Bi<sub>2</sub>FeGaO<sub>6</sub> [Cm, No. 8] | r²SCAN+U | ΔH<sub>f</sub> -1.64 eV atom⁻¹
BeCdSi<sub>2</sub>P<sub>4</sub> [I-4, No. 82] | vdW-DF3-opt1 | ΔH<sub>f</sub> -0.27 eV atom⁻¹
Cs4HgP2 [R-3m] | PBEsol+D3(BJ) | ΔH<sub>f</sub> -0.49 eV atom⁻¹
BaZrSeS<sub>2</sub> [Pnma, No. 62] | r²SCAN+rVV10 | ΔH<sub>f</sub> -2.08 eV atom⁻¹
MnCuCoAl [F-43m, No. 216] | RPA@PBEsol (remark: doubtful: it includes the strain energy of another functional's geometry) | ΔH<sub>f</sub> -0.20 eV atom⁻¹
Cd<sub>2</sub>SnSSe<sub>2</sub> [P3m1, No. 156] | AM05 (remark: doubtful: it includes the strain energy of another functional's geometry) | ΔH<sub>f</sub> -0.40 eV atom⁻¹
Fe<sub>2</sub>Pd<sub>3</sub>Cu [P4/mmm, No. 123] | HSE06 hybrid DFT | ΔH<sub>f</sub> -0.33 eV atom⁻¹
CuMoSe<sub>3</sub>Te [Pm, No. 6] | SOGGA (remark: doubtful: it includes the strain energy of another functional's geometry) | ΔH<sub>f</sub> -0.15 eV atom⁻¹
CI<sub>3</sub>F [Pnma, No. 62] | PET-MAD-S 1.6+D3(BJ) (machine-learned potential) | ΔH<sub>f</sub> -0.26 eV atom⁻¹
K<sub>2</sub>Pd(IO<sub>3</sub>)<sub>6</sub> [R-3, No. 148] | r2SCAN meta-GGA | ΔH<sub>f</sub> -0.58 eV atom⁻¹
Cr<sub>2</sub>IrB<sub>2</sub> [Pnnm, No. 58] | r2SCAN meta-GGA | ΔH<sub>f</sub> -0.35 eV atom⁻¹
Cs<sub>3</sub>Rb<sub>2</sub>AgSb<sub>2</sub> [R-3m, No. 166] | r2SCAN meta-GGA | ΔH<sub>f</sub> -0.54 eV atom⁻¹
Ba<sub>2</sub>La<sub>4</sub>S<sub>7</sub>O [R3m, No. 160] | r2SCAN meta-GGA | ΔH<sub>f</sub> -2.54 eV atom⁻¹
Mg2ScNi9 [R-3m] | DFT (PBEsol) | ΔH<sub>f</sub> -0.26 eV atom⁻¹
La<sub>2</sub>AgMnSe<sub>5</sub> [Cmcm, No. 63] | r2SCAN meta-GGA | ΔH<sub>f</sub> -1.49 eV atom⁻¹
Tb8Rh5C12 [C2/m] | r2SCAN meta-GGA | ΔH<sub>f</sub> -0.52 eV atom⁻¹
LiPaAsO [P4/nmm, No. 129] | r2SCAN meta-GGA | ΔH<sub>f</sub> -2.08 eV atom⁻¹
MgAl<sub>2</sub> [P6<sub>3</sub>/mmc, No. 194] | r2SCAN meta-GGA | ΔH<sub>f</sub> -0.01 eV atom⁻¹
Zr<sub>6</sub>GeTa<sub>2</sub>O<sub>18</sub> [C2/c, No. 15] | r2SCAN meta-GGA | ΔH<sub>f</sub> -3.37 eV atom⁻¹
NiPdP [P-62m] | optB86b-vdW (remark: doubtful: it includes the strain energy of another functional's geometry) | ΔH<sub>f</sub> -0.30 eV atom⁻¹
C10H16N2O3Se4 [C2/c] | HSE06+D3(BJ) | ΔH<sub>f</sub> -0.12 eV atom⁻¹
ScRu2As2 [I4/mmm] | RPA@r²SCAN | ΔH<sub>f</sub> -0.57 eV atom⁻¹
FeNiSi<sub>4</sub> [P4/mmm, No. 123] | r2SCAN meta-GGA | ΔH<sub>f</sub> -0.18 eV atom⁻¹
Sr<sub>2</sub>In<sub>3</sub>Bi<sub>2</sub> [C2/m, No. 12] | r²SCAN+rVV10 | ΔH<sub>f</sub> -0.52 eV atom⁻¹
WPt<sub>12</sub>Cu<sub>3</sub> [P4/mmm, No. 123] | r2SCAN meta-GGA | ΔH<sub>f</sub> -0.18 eV atom⁻¹
La<sub>3</sub>Ni<sub>4</sub>P<sub>4</sub> [Immm, No. 71] | r2SCAN meta-GGA | ΔH<sub>f</sub> -1.17 eV atom⁻¹
HfP [P-6m2] | r²SCAN+rVV10 | ΔH<sub>f</sub> -1.26 eV atom⁻¹
Nb<sub>4</sub>B<sub>3</sub>C<sub>2</sub> [Cmcm, No. 63] | r2SCAN meta-GGA | ΔH<sub>f</sub> -0.76 eV atom⁻¹
ordered Ba<sub>0.5</sub>Ca<sub>0.5</sub>Zn<sub>2</sub>As<sub>2</sub> [Cmmm, No. 65] | SevenNet-0 (machine-learned potential) | ΔH<sub>f</sub> -0.62 eV atom⁻¹
CoPt<sub>5</sub> [P4/mmm, No. 123] | DFT (PBEsol) | ΔH<sub>f</sub> -0.04 eV atom⁻¹
Li<sub>13</sub>Mg<sub>3</sub>Pd<sub>5</sub>Ge<sub>5</sub>Te<sub>3</sub> [R3m, No. 160] | r²SCAN+rVV10 | ΔH<sub>f</sub> -0.70 eV atom⁻¹
Cr<sub>3</sub>MnGa<sub>2</sub> [P4mm, No. 99] | vdW-DF2 | ΔH<sub>f</sub> 0.08 eV atom⁻¹